Calculated properties

Calculations on BaAgAsTe3 [#11] with r²SCAN+rVV10 yield a density ρ of 6.37 g/cm³.

With r2SCAN meta-GGA, we obtain for glassy Fe0.78B0.13Cr0.09 (remark: a learned potential made the glass) a density ρ of 7.34 g/cm³.

With r2SCAN meta-GGA, we obtain for K6Ti2O7 [P21/c] a density ρ of 2.57 g/cm³, an E_hull (compound itself excluded from the hull) of 3 meV/atom and an atomisation energy per atom of 4.71 eV/atom.

In experiments on La3Al (hexagonal, P63/mmc), the density is 5.971 g/cm³ (X-ray density). With GGA-PBEsol, we obtain for La3Al intermetallic [#139] a density ρ of 6.412 g/cm³, an average nearest-neighbor distance ⟨d_NN⟩ of 3.406 Å, a lattice parameter along the a axis of 4.816 Å, a unit-cell edge length c of 9.907 Å and a ⟨d_NN⟩ (Al site, 12-fold coordination) of 3.438 Å.